ordered MgSe0.2S0.8 (I4/mmm, #139) by r²SCAN -> ab-plane hole mass 0.96 m₀, m_h* (∥ c) 1.3 m₀
Cm2Ta2O7Cl2 (C2/m, #12) by r²SCAN -> m_h* (6° from a) 8.3 m₀, hole eff. mass (b direction) 21 m₀, effective mass of holes at 6° to the ab-plane normal 25 m₀